DFT results

| compound | symmetry | method | result |
|---|---|---|---|
| In₆RhZn₂Zr₂ | P4/mmm | r2SCAN | unscreened Drude plasma frequency ħω_p 4.47 eV; smallest principal Drude plasma energy ħω_p 3.75 eV; ħω of the lowest plasmon 13.02 eV; fraction of incident sunlight absorbed by an opaque specimen 44 %; visible light transmission (VLT) through a 10 nm film 19 %; width of the hyperbolic region 0.00 eV |
| Al₃HfNiRu₂Zr₂ | Amm2 | r2SCAN | unscreened Drude plasma frequency ħω_p 3.31 eV; smallest principal Drude plasma energy ħω_p 2.18 eV; ħω of the lowest plasmon 16.91 eV; fraction of incident sunlight absorbed by an opaque specimen 42 %; visible light transmission (VLT) through a 10 nm film 19 %; width of the hyperbolic region 0.00 eV |
| CaMgZn₁₁ | C2/m | r2SCAN | unscreened Drude plasma frequency ħω_p 5.83 eV; smallest principal Drude plasma energy ħω_p 5.19 eV; ħω of the lowest plasmon 11.63 eV; −ε1/ε2 at 633 nm 0.78; fraction of incident sunlight absorbed by an opaque specimen 23 %; visible light transmission (VLT) through a 10 nm film 13 % |
| AlGa₂Ti₂ | Cmc2₁ | r2SCAN | unscreened Drude plasma frequency ħω_p 2.72 eV; smallest principal Drude plasma energy ħω_p 2.32 eV; ħω of the lowest plasmon 16.40 eV; fraction of incident sunlight absorbed by an opaque specimen 44 %; visible light transmission (VLT) through a 10 nm film 25 %; width of the hyperbolic region 0.00 eV |
| Zr5AgGe3 | P63/mcm | r2SCAN | unscreened Drude plasma frequency ħω_p 2.48 eV; smallest principal Drude plasma energy ħω_p 1.48 eV; ħω of the lowest plasmon 16.57 eV; fraction of incident sunlight absorbed by an opaque specimen 45 %; visible light transmission (VLT) through a 10 nm film 24 %; width of the hyperbolic region 0.00 eV |
| Cu₂Mg₂Pd | R-3m | r2SCAN | unscreened Drude plasma frequency ħω_p 6.47 eV; smallest principal Drude plasma energy ħω_p 5.41 eV; ħω of the lowest plasmon 10.02 eV; −ε1/ε2 at 633 nm 1.8; fraction of incident sunlight absorbed by an opaque specimen 25 %; visible light transmission (VLT) through a 10 nm film 46 % |
| Au₄InPd | C2/m | r2SCAN | unscreened Drude plasma frequency ħω_p 6.70 eV; smallest principal Drude plasma energy ħω_p 6.35 eV; −ε1/ε2 at 633 nm 0.82; fraction of incident sunlight absorbed by an opaque specimen 29 %; visible light transmission (VLT) through a 10 nm film 34 %; width of the hyperbolic region 0.00 eV |
| RhS₄Ti₂ | C2/m | r2SCAN | unscreened Drude plasma frequency ħω_p 2.96 eV; smallest principal Drude plasma energy ħω_p 2.57 eV; ħω of the lowest plasmon 8.42 eV; fraction of incident sunlight absorbed by an opaque specimen 50 %; visible light transmission (VLT) through a 10 nm film 41 %; width of the hyperbolic region 0.00 eV |
| In₅Sn | C2/m | r2SCAN | unscreened Drude plasma frequency ħω_p 9.00 eV; smallest principal Drude plasma energy ħω_p 8.44 eV; ħω of the lowest plasmon 11.56 eV; −ε1/ε2 at 633 nm 1.2; fraction of incident sunlight absorbed by an opaque specimen 15 %; visible light transmission (VLT) through a 10 nm film 12 % |
| PaVCo2H6 | R-3m | r2SCAN | unscreened Drude plasma frequency ħω_p 1.60 eV; smallest principal Drude plasma energy ħω_p 1.24 eV; ħω of the lowest plasmon 15.98 eV; fraction of incident sunlight absorbed by an opaque specimen 54 %; visible light transmission (VLT) through a 10 nm film 27 %; width of the hyperbolic region 0.00 eV |
| Ca5Mg2Zn | Pbam | r2SCAN | unscreened Drude plasma frequency ħω_p 2.82 eV; smallest principal Drude plasma energy ħω_p 2.76 eV; ħω of the lowest plasmon 9.67 eV; −ε1/ε2 at 633 nm 1.6; fraction of incident sunlight absorbed by an opaque specimen 26 %; visible light transmission (VLT) through a 10 nm film 54 % |
| LaPd2Al5 | Immm | r2SCAN | unscreened Drude plasma frequency ħω_p 5.08 eV; smallest principal Drude plasma energy ħω_p 4.49 eV; ħω of the lowest plasmon 14.00 eV; fraction of incident sunlight absorbed by an opaque specimen 40 %; visible light transmission (VLT) through a 10 nm film 18 %; width of the hyperbolic region 0.00 eV |
| Li2Au | Pnma | r2SCAN | unscreened Drude plasma frequency ħω_p 5.06 eV; smallest principal Drude plasma energy ħω_p 4.46 eV; ħω of the lowest plasmon 8.15 eV; −ε1/ε2 at 633 nm 1.4; fraction of incident sunlight absorbed by an opaque specimen 28 %; visible light transmission (VLT) through a 10 nm film 43 % |
| B₂FeW₂ | Immm | r2SCAN | unscreened Drude plasma frequency ħω_p 3.42 eV; fraction of incident sunlight absorbed by an opaque specimen 41 %; visible light transmission (VLT) through a 10 nm film 18 %; average interband contribution to Im(ε) in the 800–2500 nm range 45 |
| Zr2Cu5Zn5 | Pmmm | r2SCAN | unscreened Drude plasma frequency ħω_p 4.27 eV; smallest principal Drude plasma energy ħω_p 3.63 eV; ħω of the lowest plasmon 13.63 eV; −ε1/ε2 at 633 nm 0.60; fraction of incident sunlight absorbed by an opaque specimen 38 %; visible light transmission (VLT) through a 10 nm film 34 % |
| GaIr₃Si₄Y₂ | P-4m2 | r2SCAN | unscreened Drude plasma frequency ħω_p 4.48 eV; smallest principal Drude plasma energy ħω_p 2.57 eV; ħω of the lowest plasmon 18.44 eV; −ε1/ε2 at 633 nm 0.24; fraction of incident sunlight absorbed by an opaque specimen 42 %; visible light transmission (VLT) through a 10 nm film 35 % |
| AlZn₃Zr₄ | P4/mmm | r2SCAN | unscreened Drude plasma frequency ħω_p 3.57 eV; smallest principal Drude plasma energy ħω_p 3.41 eV; ħω of the lowest plasmon 15.34 eV; −ε1/ε2 at 633 nm 0.06; fraction of incident sunlight absorbed by an opaque specimen 43 %; visible light transmission (VLT) through a 10 nm film 26 % |
| Bi₅In₅Sn₂ | C2/m | r²SCAN+rVV10 | unscreened Drude plasma frequency ħω_p 5.92 eV; smallest principal Drude plasma energy ħω_p 5.46 eV; ħω of the lowest plasmon 12.52 eV; −ε1/ε2 at 633 nm 1.2; fraction of incident sunlight absorbed by an opaque specimen 18 %; visible light transmission (VLT) through a 10 nm film 14 % |
| AgScZn₁₄ | Amm2 | r2SCAN | unscreened Drude plasma frequency ħω_p 5.39 eV; smallest principal Drude plasma energy ħω_p 4.89 eV; ħω of the lowest plasmon 12.50 eV; −ε1/ε2 at 633 nm 0.61; fraction of incident sunlight absorbed by an opaque specimen 23 %; visible light transmission (VLT) through a 10 nm film 12 % |
| CrFe₂Rh | Pmm2 | r2SCAN | unscreened Drude plasma frequency ħω_p 4.12 eV; smallest principal Drude plasma energy ħω_p 3.36 eV; ħω of the lowest plasmon 12.00 eV; −ε1/ε2 at 633 nm 0.02; fraction of incident sunlight absorbed by an opaque specimen 36 %; visible light transmission (VLT) through a 10 nm film 15 % |
| RhSi₃Sr₂ | Fmmm | r2SCAN | unscreened Drude plasma frequency ħω_p 3.56 eV; smallest principal Drude plasma energy ħω_p 0.97 eV; ħω of the lowest plasmon 12.95 eV; −ε1/ε2 at 633 nm 0.17; fraction of incident sunlight absorbed by an opaque specimen 49 % |
| CrV₂W₂ | C2/m | r2SCAN | unscreened Drude plasma frequency ħω_p 5.20 eV; smallest principal Drude plasma energy ħω_p 5.01 eV; ħω of the lowest plasmon 11.01 eV; fraction of incident sunlight absorbed by an opaque specimen 35 %; visible light transmission (VLT) through a 10 nm film 15 %; width of the hyperbolic region 0.00 eV |
| AlHf₄Si | I422 | r2SCAN | unscreened Drude plasma frequency ħω_p 3.27 eV; smallest principal Drude plasma energy ħω_p 2.91 eV; ħω of the lowest plasmon 17.26 eV; fraction of incident sunlight absorbed by an opaque specimen 47 %; visible light transmission (VLT) through a 10 nm film 28 %; width of the hyperbolic region 0.00 eV |
| BMgPtRh₂ | P4/mmm | r2SCAN | unscreened Drude plasma frequency ħω_p 3.98 eV; smallest principal Drude plasma energy ħω_p 3.56 eV; ħω of the lowest plasmon 15.86 eV; −ε1/ε2 at 633 nm 0.02; fraction of incident sunlight absorbed by an opaque specimen 42 %; visible light transmission (VLT) through a 10 nm film 16 % |
| Al₅MgS₈ | F-43m | r2SCAN | unscreened Drude plasma frequency ħω_p 3.12 eV; ħω of the lowest plasmon 1.38 eV; photon-energy span of the clear window above the plasmon 1.39 eV; fraction of incident sunlight absorbed by an opaque specimen 69 %; visible light transmission (VLT) through a 10 nm film 94 %; average interband contribution to Im(ε) in the 800–2500 nm range 1.4 |
| AlHfNiRh | F-43m | r2SCAN | unscreened Drude plasma frequency ħω_p 2.13 eV; smallest principal Drude plasma energy ħω_p 2.07 eV; ħω of the lowest plasmon 15.97 eV; fraction of incident sunlight absorbed by an opaque specimen 48 %; visible light transmission (VLT) through a 10 nm film 38 %; average interband contribution to Im(ε) in the 800–2500 nm range 46 |
| CoNSr₂Zn | P4/mmm | r2SCAN | unscreened Drude plasma frequency ħω_p 3.03 eV; smallest principal Drude plasma energy ħω_p 2.93 eV; fraction of incident sunlight absorbed by an opaque specimen 48 %; visible light transmission (VLT) through a 10 nm film 42 %; width of the hyperbolic region 0.00 eV |
| Hf₄Ru₇Si₆ | Im-3m | r2SCAN | unscreened Drude plasma frequency ħω_p 1.29 eV; ħω of the lowest plasmon 21.05 eV; fraction of incident sunlight absorbed by an opaque specimen 48 %; visible light transmission (VLT) through a 10 nm film 13 %; average interband contribution to Im(ε) in the 800–2500 nm range 29 |
| S₂SbTe₃Y₆ | C2/m | r²SCAN+rVV10 | unscreened Drude plasma frequency ħω_p 3.06 eV; smallest principal Drude plasma energy ħω_p 2.02 eV; ħω of the lowest plasmon 16.32 eV; −ε1/ε2 at 633 nm 0.03; fraction of incident sunlight absorbed by an opaque specimen 54 %; visible light transmission (VLT) through a 10 nm film 56 % |
| Ge₂Pd₂Y | P4/nmm | r2SCAN | unscreened Drude plasma frequency ħω_p 5.10 eV; smallest principal Drude plasma energy ħω_p 4.09 eV; ħω of the lowest plasmon 15.03 eV; −ε1/ε2 at 633 nm 0.68; fraction of incident sunlight absorbed by an opaque specimen 38 %; visible light transmission (VLT) through a 10 nm film 41 % |
| BiPdRhSc | F-43m | r2SCAN | unscreened Drude plasma frequency ħω_p 4.66 eV; ħω of the lowest plasmon 12.92 eV; fraction of incident sunlight absorbed by an opaque specimen 48 %; visible light transmission (VLT) through a 10 nm film 29 %; average interband contribution to Im(ε) in the 800–2500 nm range 17 |
| MoTi₂V | Fm-3m | r2SCAN | unscreened Drude plasma frequency ħω_p 5.29 eV; ħω of the lowest plasmon 9.94 eV; fraction of incident sunlight absorbed by an opaque specimen 39 %; visible light transmission (VLT) through a 10 nm film 22 %; average interband contribution to Im(ε) in the 800–2500 nm range 37 |